DFT results

Sr2Pd2Cu15 [R-3m] | r²SCAN | interband ε2 at 3 eV: 11 | interband ε2 at 5 eV: 4.1
Ag6SiO4(SeO4) [I41/amd] | r²SCAN | average Bader volume per Ag atom: 18.0 Å3 | average Bader volume per Si atom: 2.8 Å3 | average Bader volume per Se atom: 8.0 Å3 | average Bader volume per O atom: 13.1 Å3
Hf2Rh3Sn [P-3m1] | r²SCAN | 450 nm reflectance: 41 % | 550 nm reflectance: 38 % | 633 nm reflectance: 42 % | 650 nm reflectance: 42 %
LaC6N9(021) surface [Cmcm], N-terminated, with 2 C, 2 N, N and 2 C beneath, from the bulk band edges | HSE06 | surface EA: 2.9 eV
L12 GaPt3 | r²SCAN (remark: metallic, and in good metals electrons carry most of the heat) | bulk/shear modulus ratio: 2.75 | speed of longitudinal sound waves: 4.43 km s⁻¹ | transverse elastic wave velocity vt: 2.19 km s⁻¹ | mean sound velocity vm: 2.46 km s⁻¹ | Debye temperature (ΘD): 297 K | κ_min: 0.81 W/mK
ZnCdSSe [Pmn2_1] | PBEsol (remark: doubtful) | static dielectric constant: 10
In2CeCsBr6 [R3] | r2SCAN+U shifted to the HSE06 gap | zero-frequency electronic refractive index: 1.81 | high-frequency dielectric constant: 3.26 | refractive index at 589 nm: 1.85 | long-wavelength birefringence: 0.015 | optical birefringence at 589 nm: 0.017 | Abbe number Vd: 23
C2N2S [Pbca], biaxial ε∥ = +3%, (100) plane | rVV10 | strain energy per atom: 2.057 meV per atom | mean in-plane stress (negative in compression): 0.619 GPa